Computed values

* Ho/BeTe (110) metal-semiconductor junction: r2SCAN with HSE06 band edges (remark: this method failed a lab check: a barrier's change between two contacts on one III–V crystal; this method failed a lab check: a barrier's change between two nitrides or other such compounds on Si or Ge; 4f levels left out) Schottky barrier to the conduction band 0.87 eV, Schottky barrier to the valence band 1.54 eV
* P63/mmc C(0001) on Pmn21 Ag3PS4(010): r2SCAN+rVV10 with HSE06 band edges (remark: this method failed a lab check: a barrier's change between two metals on one substrate) Schottky barrier to the conduction band 0.878 eV, Schottky barrier to the valence band 1.42 eV
* Fm-3m Ag(100) on I-42m Cu2HgSiTe4(001): r2SCAN+rVV10 with HSE06 band edges (remark: this method failed a lab check: a barrier's change between two metals on one substrate) Schottky barrier to the conduction band 0.0272 eV, Schottky barrier to the valence band 0.666 eV
* ReSi/SiGe (100) metal-semiconductor junction: r2SCAN with HSE06 band edges Schottky barrier to the conduction band 0.96 eV, Schottky barrier to the valence band 0.08 eV
* trigonal Sm₂O₂S (01-11) with a cubic LaRu₂ (100) overlayer: r2SCAN+rVV10 with HSE06 band edges (remark: this method failed a lab check: a barrier's change between two metals on one substrate; 4f levels left out) Schottky barrier to the conduction band 1.21 eV, Schottky barrier to the valence band 2.72 eV
* rhombohedral CsGeI₃ (11-20) with a hexagonal LiPd (10-10) overlayer: r2SCAN+rVV10 with HSE06 band edges (remark: this method failed a lab check: a barrier's change between two metals on one substrate) Schottky barrier to the conduction band 0.535 eV, Schottky barrier to the valence band 0.533 eV
* Ti₂AlC/SiGe (110) metal-semiconductor junction: r2SCAN with HSE06 band edges (remark: this method failed its lab check) Schottky barrier to the conduction band 0.43 eV, Schottky barrier to the valence band 0.61 eV
* TaSe₂–1L α-In₂Se₃ (octahedral In down) interface: r2SCAN+rVV10 with HSE06 band edges (remark: this method failed a lab check: a barrier's change between two contacts, against spectra) Schottky barrier to the conduction band 0.245 eV, Schottky barrier to the valence band 1.29 eV